Calculated properties

formula & symmetry & theory & volume of the unit cell [Å³] & number of formula units Z \\
\hline
Pd3P & Pnma & r2SCAN meta-GGA & 234.6 & 4 \\